Task: estimate the WC result for Ag2Y2Te3Se (space group Cm) (remark: doubtful: it includes the strain energy of another functional's geometry).
Answer: enthalpy of mixing ΔH_mix from the P-421m end members YAgSe2 and YAgTe2 4.538 meV atom⁻¹